{"compound": "SrCaGeO4", "space_group": "Cmcm", "method": "PBEsol0", "computed band gap [eV]": 5.46}
{"compound": "MoCrGaC", "space_group": "P3̄m1, #164", "method": "r2SCAN", "computed band gap [eV]": 0.00}